First-principles data

Co<sub>3</sub>Cu<sub>2</sub> (Immm, #71) was studied in EAM (force field), where its unit cell volume (Z = 2) equals 113.7 Å³.
Within GGA-PBEsol, Mn<sub>2</sub>Rh<sub>3</sub>Ge (Cmmm, #65) is found to have a unit cell volume (24 atoms) of 324.7 Å³.
Within PET-OMAD-S+D3(BJ) (machine-learned potential), Cs<sub>2</sub>MgZnAg<sub>2</sub>Se<sub>4</sub> (C222, #21) is found to have a unit cell volume (20 atoms) of 525.7 Å³.
Ge6Si3C (Cm) was studied in PET-OMat-S (machine-learned potential), where its unit-cell volume (20 atoms) equals 400.2 Å³.
Ti<sub>2</sub>TaCu<sub>3</sub> (P2/m, #10) was studied in HSE06 hybrid DFT, where its unit cell volume (6 atoms) equals 87.22 Å³ and its volume per atom equals 14.54 Å³.
Ru<sub>2</sub>Si<sub>2</sub>O<sub>9</sub> (Cm, #8) was studied in r²SCAN+rVV10, where its unit cell volume equals 323.7 Å³, its number of formula units Z equals 2 and its volume per atom equals 12.45 Å³.
Within r2SCAN meta-GGA, K<sub>2</sub>ZnS<sub>2</sub> (Ibam, #72) is found to have a volume of the conventional unit cell (20 atoms) of 523.4 Å³.
Cs<sub>2</sub>AgCl<sub>7</sub> (I4/mmm, #139) was studied in r2SCAN meta-GGA, where its cell volume equals 624.3 Å³ and its number of formula units Z equals 2.